Simulation summary

| formula | symmetry | case | theory | E_g (DMFT, paramagnetic) [eV] | largest long-lived local moment along one axis in paramagnetic DMFT [Bohr magnetons] | largest unscreened (instantaneous) local moment along one axis within DMFT [Bohr magnetons] |
|---|---|---|---|---|---|---|
| La4MgMo2O12 | R-3 | double counting: following, bands: pbesol, kelvin: 600 | PBEsol+DMFT at 600 K, paramagnetic | 0.0 | 0.84 | 1.63 |